{"formula": "FeCo2Al4", "sg": "I4/mmm", "xc": "r2SCAN", "total magnetization per formula unit [μ_B]": 0.22}
{"formula": "U₅TmTl₃O₁₈", "sg": "No. 2", "xc": "r2SCAN", "remark": "4f moments left out", "magnetic moment [μB/formula unit]": 0.00}
{"formula": "Au₂KRbTe₂", "sg": "No. 164", "xc": "r2SCAN+rVV10", "magnetic moment [μB per formula unit]": 0.00}
{"formula": "SnCu₄FeLa", "sg": "No. 62", "xc": "PBE", "total spin moment [μB/formula unit]": 0.00}
{"formula": "SnCr₂CoO₆", "sg": "No. 146", "xc": "AM05", "remark": "another spin order may be lower", "total magnetic moment [μB per formula unit]": 3.0}
{"formula": "Nb₈LiO₁₁", "sg": "No. 164", "xc": "r2SCAN", "net moment per formula unit [μB]": 0.00}
{"formula": "MnBeP", "sg": "Pnma", "xc": "r2SCAN", "total magnetic moment [μB/formula unit]": 0.00}
{"formula": "Cd₈Mg₇CaTe₈Se₈", "sg": "No. 1", "xc": "HSEsol", "magnetic moment [μB per formula unit]": 0.00}
{"formula": "lanthanum hexaboride", "sg": "No. 221", "xc": "r2SCAN+rVV10", "total magnetic moment [μB/formula unit]": 0.00}
{"formula": "SrBe2SiO5", "sg": "P31c", "xc": "r2SCAN", "total magnetic moment [μB per formula unit]": 0.00}
{"formula": "Fe₂CoSi", "sg": "No. 225", "xc": "BEEF-vdW", "net moment [μB/formula unit]": 4.86}
{"formula": "Ti₅CN₄", "sg": "No. 166", "xc": "r2SCAN", "total magnetization per formula unit [μ_B]": 0.00}
{"formula": "Ir₃DyB₂", "sg": "No. 191", "xc": "r2SCAN", "remark": "4f moments left out", "magnetic moment [μB/formula unit]": 0.00}
{"formula": "VNaF₄", "sg": "No. 14", "xc": "HSE06", "remark": "other calculations of this phase find no net moment", "total magnetization per formula unit [μ_B]": 2.00}
{"formula": "CoNa₅SO₂", "sg": "No. 123", "xc": "PBE0", "remark": "other calculations of this phase find no net moment", "net magnetic moment [μB per formula unit]": 2.00}
{"formula": "TiGa₂O₂", "sg": "No. 2", "xc": "r2SCAN", "total magnetization per formula unit [μ_B]": 0.00}
{"formula": "Ti₂ZrHfSe₈", "sg": "No. 25", "xc": "PBEsol", "remark": "another spin order may be lower", "magnetic moment per formula unit [μB]": 0.94}
{"formula": "lithium orthothiosilicate", "sg": "No. 137", "xc": "r2SCAN", "total magnetization per formula unit [μ_B]": 0.00}
{"formula": "Pb₃Ba₅", "sg": "No. 193", "xc": "r2SCAN+rVV10", "total magnetic moment per formula unit [μB]": 1.48}
{"formula": "Ga₄AsP₃", "sg": "No. 121", "xc": "r2SCAN", "total magnetic moment [μB/formula unit]": 0.00}
{"formula": "Li4OI2", "sg": "I4/mmm", "xc": "r2SCAN+D4", "total magnetization per formula unit [μ_B]": 0.00}
{"formula": "PbCa₆O₈", "sg": "No. 225", "xc": "r2SCAN", "total magnetization per formula unit [μ_B]": 0.00}
{"formula": "LaP7", "sg": "P21/c", "xc": "HSE06", "total spin moment [μB per formula unit]": 0.00}
{"formula": "SrHg2F4", "sg": "R-3m", "xc": "r2SCAN", "total spin moment [μB per formula unit]": 0.00}